First-principles data

r2SCAN+rVV10 predicts that SI2O6 [C2/c] has an electron affinity EEA of the free-standing monolayer of 5.09 eV, a layer thickness between outermost atomic planes of 1.79 angstrom, a center-to-center distance between adjacent layers in the bulk of 4.02 angstrom and a closest atomic contact between neighboring layers of 2.88 angstrom.